- InPd$_{3}$Sc$_{4}$ in Im$\bar{3}$m: r2SCAN net moment 0.00 μB/formula unit
- BaF$_{6}$SrZn in I4mm: r2SCAN net moment 0.00 μB/formula unit
- MgO$_{2}$Zn in Pna2$_{1}$: r2SCAN+rVV10 net magnetic moment 0.00 μB per formula unit
- AsGaSrTe in Cmc2$_{1}$: r2SCAN net magnetic moment 0.00 μB per formula unit
- AlB2-type calcium disilicide in P6/mmm: r2SCAN net magnetic moment 0.00 μB per formula unit
- Li$_{5}$Ag$_{3}$Be$_{4}$F$_{16}$·4H$_{2}$O in P1: r2SCAN magnetic moment 0.00 μB/formula unit
- Ir$_{2}$O$_{9}$Sr$_{4}$Zr in P321: r2SCAN magnetic moment per formula unit 0.00 μB
- NbO$_{4}$V in P$\bar{4}$m2: r2SCAN (remark: another spin order may be lower) total magnetic moment 2.00 μB per formula unit
- CoGeIrMn in F$\bar{4}$3m: LDA (VWN) magnetic moment 5.00 μB/formula unit
- half-Heusler MgPdSb in F$\bar{4}$3m: PBE magnetic moment 0.00 μB/formula unit
- Hf$_{2}$O$_{8}$TiW in Cmm2: PBEsol (remark: another spin order may be lower) total magnetic moment 1.99 μB/formula unit
- Fe2O(PO4) in Pnma: r2SCAN+U net moment per formula unit 0.00 μB
- AlInP$_{2}$ in Pmn2$_{1}$: r2SCAN net magnetic moment 0.00 μB/formula unit
- MnPt5 in P4/mmm: r2SCAN (remark: not the ground state) net magnetic moment 3.49 μB/formula unit
- C$_{3}$IMg$_{19}$N$_{7}$S$_{2}$ in P6$_{3}$/mmc: r2SCAN net moment per formula unit 0.00 μB
- As$_{8}$B$_{9}$Ge$_{4}$N$_{9}$Si$_{4}$ in P3m1: r2SCANh magnetic moment per formula unit 0.00 μB